Calculated properties

Q: What does r2SCAN+rVV10 give for HgCd2In2Br6 (P2/m)?
A: The mean Bader basin volume V_Bader of Hg is 32.1 Å^3, the mean Bader basin volume V_Bader of Cd is 17.2 Å^3, the mean Bader basin volume V_Bader of In is 26.1 Å^3 and the mean Bader basin volume V_Bader of Br is 33.4 Å^3.

Task: estimate the r2SCAN+rVV10 result for CaAg2HgBr6 (R3).
Answer: energy above the convex hull 40 meV atom⁻¹, energy of cohesion 2.81 eV per atom, ρ 5.47 g cm⁻³ and formation energy with SOC -0.980 eV per atom

Q: What does r2SCAN meta-GGA give for MgGaCrS4 (Imma)?
A: The mean vibrational wavenumber of the Mg sublattice is 266 1/cm, the mean vibrational wavenumber of the Ga sublattice is 147 1/cm, the mean vibrational wavenumber of the Cr sublattice is 234 1/cm and the mean vibrational wavenumber of the S sublattice is 259 1/cm.

Q: What does r2SCAN meta-GGA give for SrGa2Al2 (I4/mmm)?
A: The interband part of Im ε(ω) at a photon energy of 0.5 eV is 35, the interband part of Im ε(ω) at a photon energy of 0.75 eV is 19, the interband part of Im ε(ω) at a photon energy of 1 eV is 24, the interband part of Im ε(ω) at a photon energy of 1.25 eV is 21, the interband part of Im ε(ω) at a photon energy of 1.5 eV is 26 and the interband part of Im ε(ω) at a photon energy of 2 eV is 24.

Q: What does r2SCAN meta-GGA give for Zr3Ni2RhZn3 (P-62m)?
A: The interband part of Im ε(ω) at a photon energy of 0.5 eV is 115, the interband part of Im ε(ω) at a photon energy of 0.75 eV is 43, the interband part of Im ε(ω) at a photon energy of 1 eV is 35, the interband part of Im ε(ω) at a photon energy of 1.25 eV is 23, the interband part of Im ε(ω) at a photon energy of 1.5 eV is 14 and the interband part of Im ε(ω) at a photon energy of 2 eV is 21.

Q: What does DFT (PBEsol) give for Hf5C4As (Immm)?
A: The Debye temperature from elastic constants is 486.1 K.

Q: What does MACE-MPA-0 (machine-learned potential) give for CaC4O4 (I41/amd)?
A: The atomic volume is 14 A^3/atom.

Task: estimate the r2SCAN meta-GGA result for Ti3Al2O (P4132).
Answer: atomic volume 14 A^3/atom